1. In8Co in P-62m: vdW-DF3-opt2 unit cell volume 211.5 Å³, number of atoms in the cell 9
2. BC8 elemental silicon: MEAM (force field) unit cell volume 282.8 Å³, number of atoms in the cell 16
3. Sb2O3 (diantimony trioxide) in Pccn: r2SCAN unit cell volume 342.2 Å³, number of atoms in the cell 20
4. Ta2Te3 in C2/m: r2SCAN+D4 unit cell volume (20 atoms) 536.8 Å³